Crystal & Space group & System & Method & Share of the lattice thermal conductivity that is tunnelling between modes at 300 K by the Boltzmann equation in r2SCAN, with one element's mass changed [%] & Share of the heat-carrying phonons' scattering that is by four-phonon collisions at 300 K by the Boltzmann equation in r2SCAN, with one element's mass changed [%] & Free path beyond which half of the heat is carried at 300 K by the Boltzmann equation in r2SCAN, with one element's mass changed [nm] & Lattice thermal conductivity along a at 300 K by the Boltzmann equation in r2SCAN, with one element's mass changed [W/(m K)] & Lattice thermal conductivity along b at 300 K by the Boltzmann equation in r2SCAN, with one element's mass changed [W/(m K)] & Lattice thermal conductivity along c at 300 K by the Boltzmann equation in r2SCAN, with one element's mass changed [W/(m K)] \\
\hline
barium hydride chloride & #129 & temperature: 300, mass of: H, mass: 19.0 & Boltzmann equation in r2SCAN, with H's mass set to 19 & 3.12 & 7.9 & 14.3 & 3.04 & 3.04 & 1.97 \\